Calculated properties

Q: What does r2SCAN give for ZrZnGa [P4/nmm]?
A: The magnetic moment per formula unit is 0.00 μB.

Q: What does AM05 give for HfTiMn4 [F-43m, No. 216]?
A: The magnetic moment per formula unit is 2.42 μB.